{"compound": "Cd3S2Te", "space_group": "Fdd2, orthorhombic", "method": "Stillinger-Weber (force field)", "unit cell volume (Z = 16) [Å³]": 2651, "volume per atom [Å³]": 27.62}
{"compound": "Ir2BeSi", "space_group": "Fm-3m, cubic", "method": "BEEF-vdW", "volume of the unit cell [Å³]": 193.6, "number of formula units Z": 4}
{"compound": "Au2Cu", "space_group": "C2/m", "method": "r2SCAN", "unit cell volume (Z = 2) [Å³]": 93.36}
{"compound": "LiCo2Si", "space_group": "Fm-3m, cubic", "method": "HISS", "unit cell volume (Z = 4) [Å³]": 152.8}